Calculated properties

formula & symmetry & theory & result \\
\hline
Nb$_2$FeMnLaCa$_2$BaO$_{12}$ & Cc, No. 9 & r2SCAN & energy relative to competing phases 45 meV/atom \\
AlGe$_3$MoN$_5$ & P1, No. 1 & r2SCAN & energy relative to competing phases 15 meV/atom; N(E$_F$) 0.04 per eV per atom \\
AuAgPt$_4$ & C2/m, No. 12 & r2SCAN & energy relative to competing phases 25 meV/atom; N(E$_F$) 1.23 per eV per atom \\